[r2SCAN+rVV10] KGeVTe3 in P21/m: shortest Ge–Te distance = 2.64 Å, shortest V–Te distance = 2.65 Å, shortest K–Ge distance = 3.39 Å
[DFT-r2SCAN] CuGa12Al6 in R-3: shortest Cu–Ga distance = 2.58 Å, shortest Ga–Al distance = 2.61 Å, nearest-neighbour spacing d(Ga–Ga) = 2.65 Å
[DFT-r2SCAN] PdZn2 in C2/c: shortest Pd–Zn distance = 2.61 Å
[r2SCAN+rVV10] La4Zn3Sb8 in I-42m: shortest Zn–Sb distance = 2.72 Å, nearest-neighbour spacing d(Sb–Sb) = 3.12 Å, shortest La–Sb distance = 3.33 Å
[r2SCAN+rVV10] Te2Se in Pnnm: nearest-neighbour spacing d(Te–Te) = 2.75 Å, shortest Te–Se distance = 2.84 Å
[DFT-r2SCAN] Na3WO4Cl in P4/nmm: shortest W–O distance = 1.78 Å, shortest Na–O distance = 2.33 Å, shortest Na–Cl distance = 2.58 Å
[DFT-r2SCAN] Ca4Cu3Ge in Pmm2: nearest-neighbour spacing d(Cu–Cu) = 2.41 Å, shortest Cu–Ge distance = 2.41 Å, shortest Ca–Cu distance = 2.96 Å, shortest Ca–Ge distance = 3.00 Å
[DFT-r2SCAN] CoRh6Ga5 in Immm: shortest Rh–Ga distance = 2.54 Å, shortest Co–Rh distance = 2.61 Å
[DFT-r2SCAN] CaY3In4 in R-3m: shortest Y–In distance = 3.24 Å, shortest Ca–In distance = 3.27 Å
[DFT-r2SCAN] YPd2Al2 in I4/mmm: shortest Pd–Al distance = 2.51 Å, shortest Y–Pd distance = 3.17 Å
[r2SCAN+U] Cs4PuBr6 in Cmce: shortest Pu–Br distance = 3.04 Å, shortest Cs–Br distance = 3.59 Å
[DFT-r2SCAN] WTeO6 in P21/c: shortest W–O distance = 1.89 Å, shortest Te–O distance = 1.90 Å
[DFT-r2SCAN] La6MgRu2 in C2/m: shortest La–Ru distance = 2.41 Å, nearest-neighbour spacing d(La–La) = 2.98 Å, shortest La–Mg distance = 3.31 Å
[r2SCAN+U] RbUReO6 in Imm2: shortest Re–O distance = 1.87 Å, shortest U–O distance = 2.12 Å, shortest Rb–O distance = 3.12 Å
[r2SCAN+rVV10] C13H17BrCl2N2OPtS in P-1: shortest Pt–Cl distance = 2.34 Å
[DFT-r2SCAN] MnPt8Zn2 in C2/m: shortest Pt–Zn distance = 2.66 Å, shortest Mn–Pt distance = 2.70 Å
[DFT-r2SCAN] YCuGa6 in P4/mmm: nearest-neighbour spacing d(Ga–Ga) = 2.37 Å, shortest Cu–Ga distance = 2.52 Å, shortest Y–Ga distance = 3.29 Å
[DFT-r2SCAN] Yb2Pd2Cd in P4/mbm: nearest-neighbour spacing d(Pd–Pd) = 2.81 Å, shortest Yb–Pd distance = 2.86 Å, shortest Pd–Cd distance = 2.95 Å
[DFT-r2SCAN] Mg3PdAg in Cmcm: shortest Mg–Pd distance = 2.74 Å, shortest Mg–Ag distance = 2.77 Å
[DFT-r2SCAN] Cs3ZnH5 in I4/mcm: shortest Zn–H distance = 1.66 Å, shortest Cs–H distance = 3.03 Å
[DFT-r2SCAN] Ta4V9 in R-3m: nearest-neighbour spacing d(V–V) = 2.37 Å, shortest Ta–V distance = 2.85 Å
[DFT-r2SCAN] Na3LiBe2H8 in P-3m1: shortest Be–H distance = 1.40 Å, shortest Li–H distance = 1.93 Å, shortest Na–H distance = 2.16 Å
[r2SCAN+rVV10] SrCI in C2/m: nearest-neighbour spacing d(C–C) = 1.25 Å, shortest Sr–C distance = 2.79 Å, shortest Sr–I distance = 3.25 Å
[DFT-r2SCAN] Au4SnGe2 in C2/m: shortest Au–Ge distance = 2.45 Å, shortest Au–Sn distance = 2.80 Å